First-principles data

With r2SCAN and r2SCAN+rVV10, we obtain for K₂SnBr₆ (potassium hexabromostannate) (space group P4/mnc) (remark: has imaginary modes) a static dielectric constant κ of 8.2.

Calculations on ScAsO3 (space group R3m) with DFT (r2SCAN) yield a static dielectric constant κ of 9.3.

With r2SCAN and r2SCAN+rVV10, we obtain for AgGaTeSe (space group I212121) a static dielectric constant κ of 11.4.

Calculations on HfGeO₄ (hafnium germanate) (space group I4₁/a) with PBE0 yield a static dielectric constant κ of 15.5.

Calculations on SrB2SiS6 (space group P1) (on the lattice of BaB2SiS6) with DFT-PBEsol yield a static dielectric constant κ of 13.0.

Calculations on Li3LuBr6 (space group R3) with DFT (r2SCAN) yield a static dielectric constant κ of 10.9.

Calculations on CdZn₂BeSeTe₃ (space group Pm) with DFT-PBEsol (remark: doubtful) yield a static dielectric constant κ of 10.9.

Calculations on ZrZn₆O₈ (space group Fm3̄m) with DFT-PBEsol (remark: doubtful) yield a static dielectric constant κ of 27.8.